[a dielectric-dependent hybrid + SOC] K0.5Na0.5Ta0.5Nb0.5O3–BiGaO3 heterointerface, (001) orientation, at the in-plane lattice constant of K0.5Na0.5Ta0.5Nb0.5O3: valence-band edge of the first layer above that of the second layer = -0.812 eV, calculated bandgap of the first layer = 3.46 eV, calculated bandgap of the second layer = 3.09 eV
[r²SCAN] YbPdGe (Imm2, no. 44): Yb-5d N(E_F) per eV per Yb atom = 0.38, Yb-4f N(E_F) per eV per Yb atom = 2.38, Pd-4d N(E_F) per eV per Pd atom = 0.25, Ge-4s N(E_F) per eV per Ge atom = 0.030, Ge-4p N(E_F) per eV per Ge atom = 0.55